First-principles data

Formula, Space group, Functional, Result
Ir8Ta, I4/mmm, SevenNet-l3i5 (machine-learned potential), volume of the unit cell (18 atoms) 266.1 Å³; volume per atom 14.79 Å³
I5In4Tl, R-3m, hybrid DFT (HSE06), volume of the unit cell (hexagonal axes) 1314 Å³; number of formula units Z 3
Ca2O4Pd, Cmmm, MACE-MPA-0 (machine-learned potential), volume of the unit cell (Z = 2) 201.3 Å³
Bi3La4Te, P2/c, DFT (r2SCAN), volume of the unit cell (16 atoms) 580.3 Å³
ordered Sc0.5Ga0.5N, P3m1, MACE-MPA-0 (machine-learned potential), volume of the unit cell 52.35 Å³; number of atoms in the cell 4; volume per atom 13.09 Å³
Ca6Ga2Sn, Immm, DFT (r2SCAN), volume of the unit cell 1115 Å³; number of atoms in the cell 36; volume per atom 30.97 Å³
AlInWO6, P312, DFT (PBEsol), volume of the unit cell (Z = 1) 94.64 Å³
Cr3V2, I4/mmm, DFT (r2SCAN), volume of the unit cell (10 atoms) 119.8 Å³
PbO2, I41/amd, r²SCAN+rVV10, volume of the unit cell 190.2 Å³; number of formula units Z 4; volume per atom 15.85 Å³
In6N5As, P31m, DFT (r2SCAN), volume of the unit cell (12 atoms) 207.0 Å³
CoGe2Hf2Pd, P3m1, DFT (PBEsol), volume of the unit cell (6 atoms) 96.32 Å³
AgCeCuGe2, I-4m2, PET-OMat-S (machine-learned potential), volume of the unit cell (Z = 2) 191.9 Å³
PdAg2, P-3m1, DFT (r2SCAN), volume of the unit cell 49.05 Å³; number of formula units Z 1; volume per atom 16.35 Å³
CuGaLaSc, F-43m, rVV10, volume of the unit cell 362.6 Å³; number of formula units Z 4
CoF6W, C2, r²SCAN+U, volume of the unit cell (Z = 2) 203.4 Å³
A15 Mo3Pt, -, DFT-LDA, volume of the unit cell (8 atoms) 120.1 Å³; volume per atom 15.01 Å³
Cd2GeP4Si, I-4, hybrid DFT (HSE06), volume of the unit cell (16 atoms) 349.6 Å³
D022 Ni3V, I4/mmm, SevenNet-l3i5 (machine-learned potential), volume of the unit cell 89.19 Å³; number of atoms in the cell 8
CdIn4Sb4Se, R3m, r²SCAN+rVV10, "volume of the unit cell (hexagonal axes, 30 atoms) 1008 Å³; volume per atom 33.60 Å³"
NaYS2, I41/amd, DFT (r2SCAN), volume of the unit cell 355.2 Å³; number of formula units Z 4
Cd2SeTe, Cm, bond-order (force field), volume of the unit cell 489.9 Å³; number of formula units Z 4
ordered Al0.5In0.5N, Cm, PET-OMAD-S (machine-learned potential), volume of the unit cell (24 atoms) 305.8 Å³; volume per atom 12.74 Å³
NbPb4Se2, P3m1, r²SCAN+rVV10, volume of the unit cell (Z = 1) 188.1 Å³
IrNiP2Y, I-4m2, OFR2, volume of the unit cell 148.4 Å³; number of atoms in the cell 10
Zn2GaBiO6, R3, SevenNet-0 (machine-learned potential), volume of the unit cell (hexagonal axes) 348.5 Å³; number of formula units Z 3
tungsten sulfoselenide (WSeS), P-3m1, r²SCAN+rVV10, volume of the unit cell (Z = 2) 116.3 Å³
Cu3I2O4Sr2, I4/mmm, DFT (PBEsol), volume of the unit cell 433.8 Å³; number of formula units Z 2
C4HfSi2Zr, P3m1, SCAN+rVV10, volume of the unit cell 104.7 Å³; number of formula units Z 1
NbMo5, Cmmm, rev-vdW-DF2, volume of the unit cell (12 atoms) 191.0 Å³
K2B2Se7, C2/c, DFT (r2SCAN), volume of the unit cell (Z = 4) 1183 Å³; volume per atom 26.89 Å³
Cd2CuO4Sn, Pmm2, MACE-MPA-0 (machine-learned potential), volume of the unit cell (8 atoms) 122.3 Å³
C10H13NO4, P-1, r²SCAN+rVV10, volume of the unit cell 465.9 Å³; number of formula units Z 2